{"formula": "SrCa5S6", "sg": "C2/m", "xc": "r2SCAN", "unit cell volume [Å³]": 572.5, "number of atoms in the cell": 24, "volume per atom [Å³]": 23.86}
{"formula": "rocksalt barium sulphide", "sg": "Fm-3m, #225", "xc": "revTPSS", "unit cell volume (8 atoms) [Å³]": 263.9}
{"formula": "monoclinic BaCaPdAg", "sg": "C2, #5", "xc": "HISS", "unit cell volume [Å³]": 241.7, "number of atoms in the cell": 8, "volume per atom [Å³]": 30.21}
{"formula": "orthorhombic Rb₅LaO₄", "sg": "Pmmn, #59", "xc": "r2SCAN+rVV10", "unit cell volume (Z = 2) [Å³]": 516.2}